Compound	Space group	Functional	Result
orthorhombic sodium aurate (NaAuO<sub>2</sub>)	Cmcm, #63	r2SCAN	maximum eigenvalue of the hole effective-mass tensor 4.47 m0; vertical energy spacing from the valence band edge to the next band below 0.18 eV; closest approach in energy of the next band to the lowest conduction band in the vicinity of the CBM 0.00 eV; minimum energy spacing between the highest and second-highest valence bands near the band edge 0.01 eV; splitting between the spin-up and spin-down conduction band minima 0.00 eV; abs(E<sub>v</sub>↑ − E<sub>v</sub>↓) 0.00 eV
hexagonal NbWHSe<sub>4</sub>	P-6m2, #187	r2SCAN	maximum eigenvalue of the hole effective-mass tensor 11.5 m0; vertical energy spacing from the valence band edge to the next band below 1.10 eV; closest approach in energy of the next band to the lowest conduction band in the vicinity of the CBM 0.54 eV; minimum energy spacing between the highest and second-highest valence bands near the band edge 0.71 eV; ⟨m<sub>h</sub>*⟩ parallel to the layers (r²SCAN) 1.03 m0
Al2GeS4	P-3m1	r2SCAN+rVV10	maximum eigenvalue of the hole effective-mass tensor 18.16 m0; vertical energy spacing from the valence band edge to the next band below 1.56 eV; closest approach in energy of the next band to the lowest conduction band in the vicinity of the CBM 0.08 eV; minimum vertical separation between the two highest valence bands near the VBM 1.25 eV
trigonal Si<sub>3</sub>As<sub>2</sub>PCl<sub>3</sub>	P31m, #157	r2SCAN+rVV10	maximum eigenvalue of the hole effective-mass tensor 5.64 m0; vertical energy spacing from the valence band edge to the next band below 0.00 eV; closest approach in energy of the next band to the lowest conduction band in the vicinity of the CBM 0.33 eV; minimum energy spacing between the highest and second-highest valence bands near the band edge 0.00 eV; limited electron DOS mass 1.79 m0
trigonal AsTeI	P3m1, #156	r2SCAN+rVV10	maximum eigenvalue of the hole effective-mass tensor 0.95 m0; vertical energy spacing from the valence band edge to the next band below 0.73 eV; closest approach in energy of the next band to the lowest conduction band in the vicinity of the CBM 0.32 eV; minimum energy spacing between the highest and second-highest valence bands near the band edge 0.60 eV
trigonal Ag<sub>2</sub>PtBr<sub>6</sub>	P-3, #147	r2SCAN+rVV10	maximum eigenvalue of the hole effective-mass tensor 2.72 m0; vertical energy spacing from the valence band edge to the next band below 0.00 eV; closest approach in energy of the next band to the lowest conduction band in the vicinity of the CBM 0.00 eV; minimum energy spacing between the highest and second-highest valence bands near the band edge 0.00 eV; max(m<sub>e</sub>*, m<sub>h</sub>*) over all directions 2.99 m0; greater of the density-of-states masses m<sub>de</sub> and m<sub>dh</sub> 5.88 m0
orthorhombic GaTeCl	Pnnm, #58	r2SCAN	maximum eigenvalue of the hole effective-mass tensor 2.32 m0; vertical energy spacing from the valence band edge to the next band below 0.18 eV; closest approach in energy of the next band to the lowest conduction band in the vicinity of the CBM 0.00 eV; minimum energy spacing between the highest and second-highest valence bands near the band edge 0.00 eV; ⟨m<sub>h</sub>*⟩ parallel to the layers (r²SCAN) 0.36 m0
orthorhombic lead hafnate	Pbam, #55	r2SCAN	maximum eigenvalue of the hole effective-mass tensor 1.25 m0; vertical energy spacing from the valence band edge to the next band below 0.39 eV; closest approach in energy of the next band to the lowest conduction band in the vicinity of the CBM 0.94 eV; minimum energy spacing between the highest and second-highest valence bands near the band edge 0.00 eV; splitting between the spin-up and spin-down conduction band minima 0.00 eV; abs(E<sub>v</sub>↑ − E<sub>v</sub>↓) 0.00 eV
rhombohedral Mn<sub>3</sub>GeTe<sub>4</sub>	R-3m, #166	r2SCAN+rVV10	maximum eigenvalue of the hole effective-mass tensor 0.43 m0; vertical energy spacing from the valence band edge to the next band below 0.35 eV; closest approach in energy of the next band to the lowest conduction band in the vicinity of the CBM 0.05 eV; minimum energy spacing between the highest and second-highest valence bands near the band edge 0.09 eV
tetragonal Ba<sub>2</sub>CdSi<sub>2</sub>O<sub>7</sub>	P-42<sub>1</sub>m, #113	r2SCAN	maximum eigenvalue of the hole effective-mass tensor 4.32 m0; vertical energy spacing from the valence band edge to the next band below 0.24 eV; closest approach in energy of the next band to the lowest conduction band in the vicinity of the CBM 1.56 eV; minimum energy spacing between the highest and second-highest valence bands near the band edge 0.04 eV; splitting between the spin-up and spin-down conduction band minima 0.00 eV; abs(E<sub>v</sub>↑ − E<sub>v</sub>↓) 0.00 eV
2H-LiNbS2	P63/mmc	r2SCAN+rVV10	maximum eigenvalue of the hole effective-mass tensor 0.63 m0; vertical energy spacing from the valence band edge to the next band below 1.01 eV; closest approach in energy of the next band to the lowest conduction band in the vicinity of the CBM 0.48 eV; minimum energy spacing between the highest and second-highest valence bands near the band edge 0.67 eV
trigonal Sr<sub>3</sub>Mg<sub>2</sub>Cu<sub>2</sub>P<sub>4</sub>	P-3m1, #164	PBE	maximum eigenvalue of the hole effective-mass tensor 31.23 m0; hole DOS mass 0.95 m0; vertical energy spacing from the valence band edge to the next band below 0.00 eV; minimum energy spacing between the highest and second-highest valence bands near the band edge 0.00 eV; conduction-band complexity factor 2.9